Simulation summary

| Crystal | Space group | measured | Theory | Remark | ΔHf [eV atom⁻¹] |
|---|---|---|---|---|---|
| CaAl2Sn2 | No. 164 | - | r2SCAN | - | -0.28 |
| Eu2VMoO8 | No. 82 | - | r2SCAN | - | -2.92 |
| Ca2Rh5B4 | No. 69 | - | r2SCAN | - | -0.69 |
| Sc3S2 | No. 166 | - | PBEsol | - | -1.59 |
| BaMoSe4 | I41/a | - | HSE06 | - | -0.90 |
| Zr2NbAl | Cmcm | - | r2SCAN | - | -0.25 |
| HfV2Rh9 | No. 164 | - | r2SCAN+SOC | - | -0.53 |
| Er2Hg3Ga | No. 156 | - | r2SCAN | - | -0.53 |
| Ca(BF4)3 | No. 176 | - | r2SCAN | - | -3.07 |
| TaS2 | No. 187 | TaS2 (phase not stated): formation enthalpy = -354 kJ/mol (298.15 K) | RPA@r2SCAN | - | -1.25 |
| Heusler ScPd2Sn | Fm-3m | - | HSE06 | doubtful: it includes the strain energy of another functional's geometry | -1.08 |
| MnTiTe4 | No. 10 | - | r2SCAN+rVV10 | - | -0.59 |